First-principles data

At the RPA@r²SCAN level, LiKB2O4 [#82] (remark: doubtful: the cell and its end members may not have kept one structure) shows an E_mix (ref. KBO2 and LiBO2, both I-42d) of 171.6 meV per atom.

At the r²SCAN+rVV10 level, P-4m2 InGaAs2(112) [zincblende (110)] on F-43m InAs(110), fit 2 (remark: not checked against measurements) shows a VBO (InGaAs2 − InAs) of 0.07 eV and a CBO (InGaAs2 − InAs) of 0.27 eV.

At the r²SCAN+rVV10 level, C4H12O3P2 [#15] shows an avg. on-site spring constant k of C of 775 N/m, an avg. on-site spring constant k of H of 221 N/m, an avg. on-site spring constant k of P of 857 N/m and an avg. on-site spring constant k of O of 353 N/m.

According to r²SCAN+rVV10, BaSn2S4 (barium tin sulfide) [#62] has a Vzz(Ba) of 6.50 ×10²¹ V/m², a (Vxx − Vyy)/Vzz at the Ba site of 0.00, a magnitude of CQ(Ba) of 37.1 MHz and a highest nuclear quadrupole resonance frequency of barium of 18.6 MHz.

At the SevenNet-0 (machine-learned potential) level, KLiNb2Se6 [R3] shows a bulk modulus B of 15 GPa.

According to hybrid DFT (HSE06), a pair made of an Al atom occupying a Hf lattice site and a Ta atom occupying a Hf lattice site (Al(Hf)–Ta(Hf)) in ordered Hf0.5Zr0.5O2 [#7] (ordered mixed crystal) (remark: some electrons of Al_Hf–Ta_Hf(-4) may be the host's own; Al_Hf–Ta_Hf(-4) may not be converged; some electrons of Al_Hf–Ta_Hf(-5) may be the host's own; Al_Hf–Ta_Hf(-5) may not be converged) has a (−4/−5) CTL above the VBM of 5.42 eV and a (−4/−5) CTL below the CBM of 0.16 eV.

According to DFT (r2SCAN), Nb6Si2O11 [#166] has a theoretical Eg of 0.09 eV.

According to r²SCAN+rVV10, Sr10In2N3 (strontium indium nitride) [#12] has a mean net atomic charge of Sr from Bader analysis of 1.16 e, a mean net atomic charge of In from Bader analysis of -2.74 e and a mean net atomic charge of N from Bader analysis of -2.05 e.

According to DFT (r2SCAN), Hf2TiPt4Sb4 (hafnium titanium platinum antimonide) [#121] (absolute temperature 600 K) has a median mean free path (MFP) of heat-conducting phonons of 55 nm, a median phonon group velocity (heat-carrying modes) of 2.1 km s⁻¹ and a median τph (heat carriers) of 21 ps.

At the DFT (r2SCAN) level, Sn2Na4Si3O12 [#167] shows an rms vibrational amplitude of sodium along a single axis at T = 298 K of 0.143 Å, an rms vibrational amplitude of tin along a single axis at T = 298 K of 0.060 Å, an rms vibrational amplitude of silicon along a single axis at T = 298 K of 0.065 Å and an rms vibrational amplitude of oxygen along a single axis at T = 298 K of 0.106 Å.

At the r²SCAN shifted to the HSE06 gap level, ZnBa3Ge2O8 [#164] shows an ordinary refractive index at 589 nm of 1.87 and a refractive index for 589 nm light polarised parallel to the c-axis of 1.93.

At the r²SCAN+SOC level, holes in Ca5Al2P6 (calcium aluminum phosphide) [#55] (remark: The undoped crystal's own electrons and holes change the coefficient by 10 μV/K or more up to 10¹⁹ per cm³ at 900 K, and the second set's often at heavier doping and lower temperature too. Those values hang on the gap, and on giving electrons and holes the same relaxation time. r2SCAN usually makes a gap too narrow. HSE06 gives these bands a gap of 1.19 eV) shows a highest power factor normalised by the relaxation time at 300 K of 15 ×10¹⁰ W/(m K² s), a highest power factor normalised by the relaxation time at 600 K of 23 ×10¹⁰ W/(m K² s) and a highest power factor normalised by the relaxation time at 900 K of 27 ×10¹⁰ W/(m K² s).